DFT results

[DFT-r2SCAN] strontium copper phosphide (SrCu₆P₂) [P4/mmm, tetragonal]: Cu 3d PDOS per atom integrated over occupied states = 9.8, occupied Cu 3d band center relative to the Fermi level = -3.14 eV, P 3p PDOS per atom integrated over occupied states = 4.4, occupied P 3p band center relative to the Fermi level = -3.72 eV
[PET-MAD-S 1.6 (machine-learned potential)] intermetallic Ta₅Pd [Cmmm, orthorhombic]: cell volume per atom = 17.5 Å^3/atom
[DFT-HSE06] cesium potassium mercury arsenide (Cs₂K₂HgAs₂) [R3̄m, rhombohedral], neutral Hg vacancy, 28-atom supercell, elemental reference states (remark: doubtful: it includes the strain energy of another functional's geometry): E_f = 1.80 eV
[DFT-HSE06] intermetallic TaAu₂Cu [P4/mmm, tetragonal]: cell volume per atom = 16.0 Å^3/atom
[r²SCAN+rVV10] Ba5Bi3F [I4/mcm]: G = 18.3 GPa, E = 45.1 GPa, Poisson's ratio (μ) = 0.23, D_calc = 6.27 g cm⁻³, incompressibility K = 27.9 GPa, universal anisotropy = 0.25
[r²SCAN+U+rVV10] Mn3GeBr8 [R-3m]: basal-plane hole effective mass = 1.9 mₑ, effective hole mass along the crystallographic c axis = 7.2 mₑ
[DFT-r2SCAN] F₂La₃NbO₄Se₂ [Pnma, orthorhombic]: ratio of bulk modulus to shear modulus = 2.02, longitudinal sound velocity = 5.25 km/s, transverse sound velocity = 2.87 km/s, average speed of sound = 3.20 km/s, θ_Debye = 368 K, minimum phonon thermal conductivity = 0.92 W/m·K
[DFT-r2SCAN] Be₄O₃S [Amm2, orthorhombic]: cell volume per atom = 8.9 Å^3/atom
[DFT-PBEsol] intermetallic HfAuAl [P6̄m2, hexagonal]: bulk modulus = 146 GPa
[r²SCAN+D4] Al₂AsGa₂P₃(112̄0) slab [P3m1, trigonal], 5.8 Å slab: surface ionization potential (IP) = 5.85 eV
[HSE06 with spin–orbit coupling] BaMg(CO3)2 [R-3m], electrons: peak thermoelectric power factor per relaxation time at 300 K = 6.7 ×10¹⁰ W/(m K² s), peak thermoelectric power factor per relaxation time at 600 K = 20 ×10¹⁰ W/(m K² s), peak thermoelectric power factor per relaxation time at 900 K = 37 ×10¹⁰ W/(m K² s)
[DFT-PBEsol] Li₂PbF₆ (lithium hexafluoroplumbate) [P3̄1m, trigonal] (remark: doubtful): direction-averaged hole mass mh (harmonic mean) = 5.655 mₑ
[r²SCAN+U] CaCo2Si4O12 [C2]: average electron effective mass = 18.00 mₑ
[DFT-HSE06] bismuth copper oxide (BiCuO₂) [C2/m, monoclinic]: high-frequency dielectric constant = 5.09, optical index n = 2.26, birefringence magnitude = 0.242, below-bandgap Fresnel reflectance = 0.149, electronic part of the polarisability (αel) = 9.48 Å³ per formula unit
[GW (G₀W₀@r²SCAN+U)] magnesium ruthenium oxide (MgRuO₄) [P2/c, monoclinic]: quasiparticle renormalization factor Z at the VBM = 0.67, quasi-particle pole strength at the conduction band bottom = 0.68
[r²SCAN+rVV10] KPPbS₄ [Pnma, orthorhombic]: ratio of bulk modulus to shear modulus = 3.50, longitudinal sound velocity = 2.95 km/s, transverse sound velocity = 1.34 km/s, average speed of sound = 1.51 km/s, θ_Debye = 153 K, minimum phonon thermal conductivity = 0.36 W/m·K
[DFT-r2SCAN] zirconium aluminum antimonide (Zr₂AlSb₃) [P4̄m2, tetragonal] (remark: metallic, and in good metals electrons carry most of the heat): electronic heat conductivity λe at 300 K by the Wiedemann–Franz–Lorenz law = 24 W/m·K, ratio of bulk modulus to shear modulus = 1.47, longitudinal sound velocity = 5.14 km/s, transverse sound velocity = 3.07 km/s, average speed of sound = 3.40 km/s, θ_Debye = 358 K, minimum phonon thermal conductivity = 0.78 W/m·K
[r²SCAN+rVV10] GeTe₃Y [P2₁/m, monoclinic]: E_exfol = 21.2 meV/Å², exfoliation energy per unit area without the van der Waals term = 5.61 meV/Å²
[r²SCAN+rVV10] amorphous zirconium hafnium lanthanum oxynitride (Zr₀.₅₈Hf₀.₂₇La₀.₁₅O₁.₂₁₆N₀.₄₇₃) (remark: a learned potential made the glass): material density = 6.81 g cm⁻³
[r²SCAN+rVV10] Ba₂S₂Se₂Ti [I4/mmm, tetragonal]: Ti NQCC (absolute value) = 3.78 MHz, highest pure quadrupole resonance frequency of titanium = 0.809 MHz, principal EFG component Vzz at the Se site = 7.30 ×10²¹ V/m², asymmetry parameter η of the Se EFG tensor = 0.00, principal EFG component Vzz at the S site = 3.58 ×10²¹ V/m², asymmetry parameter η of the S EFG tensor = 0.03
[BEEF-vdW] Al₂Ga₃P₃Sb₂ [Imm2, orthorhombic]: formation energy = -0.34 eV atom⁻¹
[r²SCAN+DMFT at 600 K with a fixed double counting] intermetallic Co₂Pd₃Zn₄ [P4/nmm, tetragonal]: relative DMFT spectral weight of the magnetic ions at the poorer gap edge (taken as 0 for no gap or a gap set by a wide band) = 0.00 %
[r²SCAN+rVV10 shifted to the HSE06 gap] CsAgZnCl5 [C2/c]: theoretical absorption threshold measured from the band-gap energy = 0.04 eV, direct absorption onset at α = 10 μm⁻¹ = 1.41 eV, maximum theoretical PV efficiency for a 0.5-micrometer-thick absorber (direct absorption only) = 31.9 %
[DFT-HSE06] F₂NbS₂(102̄) slab [P1̄, triclinic], outermost layer a half layer of S, subsurface a half layer of S and F, from the bulk band edges: surface ionization potential (IP) = 6.22 eV